Calculated properties

According to DFT-r2SCAN, LaMg3N3 (P63/m) has a density ρ of 3.83 g/cm^3, an energy above the convex hull of competing phases of 137 meV per atom and an E_coh per atom of 4.30 eV atom⁻¹.
According to EAM (force field), Au3Ta (No. 225) has a V/N of 18.0 Å³/atom.
According to vdW-DF-cx, a (001) film of TiGeSi (about 9 Å thick (on the ordered crystal's own axes), with C for the outermost Ge) has an electron work function of 4.03 eV.
At the r2SCAN+rVV10 level, OsNiNa2O6 (No. 14) shows a magnetic moment of 0.00 μB per atom.
In the lab, ZrCl (R-3m) shows a formation enthalpy of -1.37 eV/atom (single crystal, 298.15 K). At the optB86b-vdW level, ZrCl (R-3m) shows a formation energy from the elements of -1.47 eV atom⁻¹.
According to DFT-r2SCAN, TaCuNa2Se4 (No. 111) has a V/N of 36.1 Å³/atom.
According to DFT-HSE06, Al3Ga3As5Sb (No. 156) has a theoretical band gap of 0.68 eV.
At the DD-RSH-CAM with spin-orbit coupling level, Ba2NBr (R-3m) shows a theoretical band gap of 2.53 eV.
According to DFT-r2SCAN, AlNi6MnH (No. 99) has a density ρ of 7.98 g/cm^3, an energy above the convex hull of competing phases of 18 meV per atom, an E_coh per atom of 4.41 eV atom⁻¹ and a N(EF) of 0.51 per eV per atom.
In the lab, MoFeO4 (β (MnMoO4 type, monoclinic), C2/m) shows a density of 4.368 g/cm³ (X-ray density). At the r2SCAN+U level, MoFeO4 (No. 119) shows a density ρ of 2.26 g/cm^3 and an energy above the convex hull of competing phases of 88 meV per atom.
According to r2SCAN, from the Fermi surface, GaPdY (No. 62) has a mean plasma energy ħω_p of 3.78 eV.
At the DFT-PBEsol level, hexagonal La2O3 (P-3m1) (-1.2% biaxial strain in the (0001) plane) shows a perpendicular strain ε⊥ along the (0001) normal of 1.543 %.
According to r2SCAN+rVV10, MoPo3O9 (No. 148) has a formation energy from the elements of -1.39 eV atom⁻¹.
According to DFT-PBE, α-CoNaO2 has a theoretical band gap of 0.89 eV.
Experimentally, unstrained GeTe (rhombohedral, R3m) has a highest zone-centre phonon of 122 cm⁻¹ (A1 mode, Raman). According to DFT-r2SCAN, α-GeTe (-3% biaxial strain in the (0001) plane, other dimensions held) (remark: without LO-TO splitting) has a highest optical phonon frequency at Γ of 163 cm-1.
According to DFT-HSE06, Al2Lu2SrO7 (No. 46) has a theoretical band gap of 5.74 eV.
When Na2O2 (P-62m) is measured, the density is 2.6 g/cm³ (hexagonal). At the DFT-r2SCAN level, Na2O2 (No. 189) shows a density ρ of 2.67 g/cm^3, an energy above the convex hull of competing phases of -83 meV per atom and an E_coh per atom of 3.16 eV atom⁻¹.
At the DFT-r2SCAN level, BaNF (C2/m) (element: N) shows a Vzz(N) of -1.95 10²¹ V/m², a N quadrupolar asymmetry parameter ηQ of 0.11, a CQ(¹⁴N) of 0.962 MHz and a position of the highest-frequency N-14 NQR line of 0.748 MHz.
According to r2SCAN, for one domain at 0 K, Li2CdSiO4 (I-42m) has an abs(d33) of 0.0 pC/N.
At the r2SCAN+rVV10 level, ZnPrLi2Sb2 (No. 156) shows a V/N of 22.0 Å³/atom.
At the DFT-r2SCAN level, Ir4RaB4 (No. 86) shows a V/N of 13.7 Å³/atom.
According to PBE+D3(BJ), W3NbS4Te4 (Pm) (+2.4% biaxial strain in the (010) plane) has a theoretical band gap of 0.00 eV.
Experimentally, AsI3 (rhombohedral, R-3) has a density of 4.63 g/cm³. At the r2SCAN+D4 level, AsI3 (P-3) shows a density ρ of 4.70 g/cm^3.
According to DFT-PBE, Al3YN4 (No. 221) (on the lattice of YSc3N4) has a me* of 0.06 m0.